Computed values

| Crystal | Symmetry | Theory | Result |
|---|---|---|---|
| hcp Ru | - | r2SCAN | unit-cell volume 26.98 Å³; number of atoms in the cell 2; volume per atom 13.49 Å³ |
| TaIrCoNi | Pmmm | PBEsol | unit-cell volume (4 atoms) 51.28 Å³; volume per atom 12.82 Å³ |